First-principles data

We ran r2SCAN on Ta₃SbP₆O₂₄ (space group R3, rhombohedral) and found that its largest effective e31 of a substrate-clamped film is 0.61 C/m2 and its (e31,f²/ε)_max is 3.3 GPa.